DFT results

Q: What does SCAN give for orthorhombic SnSiO4 (space group Cmmm, No. 65)?
A: The unit-cell volume is 117.9 Å³ and the number of formula units Z is 2.

Q: What does DFT (r2SCAN) give for tetragonal BaCaNb2O6 (space group P4/mmm, No. 123)?
A: The unit-cell volume is 132.7 Å³, the number of atoms in the cell is 10 and the volume per atom is 13.27 Å³.

Task: estimate the r2SCAN-L result for cubic Rb2InBiI6 (space group Fm-3m, No. 225).
Answer: unit-cell volume 1973 Å³, number of formula units Z 4 and volume per atom 49.33 Å³

Q: What does DFT (r2SCAN) give for rhombohedral Mg4Pt2PdAu (space group R-3m, No. 166)?
A: The unit-cell volume (hexagonal axes, Z = 3) is 384.1 Å³.

Q: What does DFT (r2SCAN) give for K3Li2Au (space group P4/nmm)?
A: The unit-cell volume (12 atoms) is 549.4 Å³ and the volume per atom is 45.78 Å³.

Q: What does DFT (r2SCAN) give for monoclinic Cr2HfTaC2N2 (space group C2/m, No. 12)?
A: The unit-cell volume (Z = 4) is 330.7 Å³ and the volume per atom is 10.34 Å³.

Task: estimate the PET-OMat-S (machine-learned potential) result for trigonal MnVSb2 (space group P-3m1, No. 164).
Answer: unit-cell volume (Z = 1) 82.10 Å³ and volume per atom 20.52 Å³

Task: estimate the r2SCAN+rVV10 result for rhombohedral Cu2HN (space group R3m, No. 160).
Answer: unit-cell volume (hexagonal axes) 113.3 Å³ and number of formula units Z 3

Q: What does DFT (r2SCAN) give for orthorhombic TiCo2CuAlGa (space group Amm2, No. 38)?
A: The unit-cell volume is 148.3 Å³ and the number of formula units Z is 2.

Q: What does DFT (r2SCAN) give for monoclinic SnZn2SeTe2 (space group Cm, No. 8)?
A: The unit-cell volume (24 atoms) is 723.1 Å³.

Task: estimate the rigid-ion Morse (force field) result for orthorhombic Mg2CrFeAl2O8 (space group Imm2, No. 44) (remark: not the ground state).
Answer: unit-cell volume 271.2 Å³, number of atoms in the cell 28 and volume per atom 9.687 Å³

Task: estimate the hybrid DFT (HSE06) result for monoclinic Zn4Al (space group C2/m, No. 12).
Answer: unit-cell volume (Z = 2) 155.0 Å³

Task: estimate the HSE06+D3 result for Li2HgSnTe4 (space group I-42m).
Answer: unit-cell volume 486.4 Å³, number of formula units Z 2 and volume per atom 30.40 Å³

Task: estimate the DFT (r2SCAN) result for orthorhombic LaTeO (space group Cmce, No. 64).
Answer: unit-cell volume 569.8 Å³ and number of atoms in the cell 24

Q: What does DFT (r2SCAN) give for hexagonal LiZr2TaC2S2 (space group P6_3mc, No. 186)?
A: The unit-cell volume is 229.8 Å³ and the number of atoms in the cell is 16.

Task: estimate the PET-MAD-S 1.6 (machine-learned potential) result for rhombohedral BaSrTe2 (space group R-3m, No. 166).
Answer: unit-cell volume (hexagonal axes) 485.5 Å³, number of formula units Z 3 and volume per atom 40.46 Å³

Q: What does DFT (r2SCAN) give for Ag6PO5Br (space group F-43m)?
A: The unit-cell volume is 853.5 Å³, the number of formula units Z is 4 and the volume per atom is 16.41 Å³.

Q: What does DFT (PBEsol) give for Au2Ag7Ga2 (space group C2/m)?
A: The unit-cell volume is 370.3 Å³, the number of formula units Z is 2 and the volume per atom is 16.83 Å³.

Task: estimate the PBE+U result for orthorhombic SnGeSi2O8 (space group Immm, No. 71).
Answer: unit-cell volume 234.1 Å³ and number of formula units Z 2

Task: estimate the PBE+D3(BJ) result for rhombohedral ScSbSe2Te (space group R3m, No. 160).
Answer: unit-cell volume (hexagonal axes, 15 atoms) 393.3 Å³

Q: What does DFT (PBEsol) give for rhombohedral PtPd2Te6 (space group R-3, No. 148)?
A: The unit-cell volume (hexagonal axes, Z = 3) is 649.6 Å³.

Task: estimate the rev-vdW-DF2 result for hexagonal TaS2 (space group P-6m2, No. 187).
Answer: unit-cell volume 230.8 Å³ and number of atoms in the cell 12

Task: estimate the DFT (r2SCAN) result for orthorhombic Y3O4Cl (space group Cmcm, No. 63).
Answer: unit-cell volume (32 atoms) 542.7 Å³

Q: What does r2SCAN+rVV10 give for hexagonal Al2SeS (space group P-6m2, No. 187)?
A: The unit-cell volume is 186.8 Å³ and the number of atoms in the cell is 8.